First-principles data

Within r2SCAN meta-GGA, Al3FeZr2 [#194] is found to have a magnetic moment of 0.00 μB per formula unit.
C14 Laves phase NbFe2 [P63/mmc] was studied in DFT-LDA, where its magnetic moment equals 0.29 μB per formula unit.
Cs2Bi2GeTe5 [R3m] was studied in r²SCAN+rVV10, where its magnetic moment equals 0.00 μB per formula unit.
AlMg3N3 [#160] was studied in r2SCAN meta-GGA, where its net moment equals 0.00 μB per formula unit.